Simulation summary

Q: What does HSE06 give for Cd2Zn4S5Se [Cm]?
A: The calculated widest gap near the Fermi level is 1.650 eV and the calculated gap between filled and empty levels is 1.650 eV.